Simulation summary

compound  symmetry  method  result
D022 Ni3Mo  I4/mmm  MACE-MPA-0 (machine-learned potential)  unit cell volume 96.09 Å³; number of atoms in the cell 8
Ge2Ga2Te5  P-3m1  LDA  cell volume V 226.3 Å³; number of formula units Z 1; volume per atom 25.15 Å³
RhBaSbO6  P-31c  MACE-MPA-0 (machine-learned potential)  cell volume V 293.3 Å³; number of formula units Z 2
Al4InCu15  P4/mmm  r2SCAN  volume of the unit cell 248.6 Å³; number of formula units Z 1